{"formula": "Hf2CdC", "sg": "R-3m", "xc": "SCAN+rVV10", "unit-cell volume (hexagonal axes) [Å³]": 203.3, "number of atoms in the cell": 12}
{"formula": "Fe2Co5PtNi4", "sg": "P-1", "xc": "r²SCAN", "volume of the unit cell [Å³]": 136.1, "number of atoms in the cell": 12}
{"formula": "SrCaAu2In8", "sg": "Pmm2", "xc": "PET-OMat-S (machine-learned potential)", "unit cell volume [Å³]": 319.7, "number of formula units Z": 1}
{"formula": "Na15W4O20", "sg": "P-1", "xc": "r2SCAN+U", "unit-cell volume (78 atoms) [Å³]": 961.0, "volume per atom [Å³]": 12.32}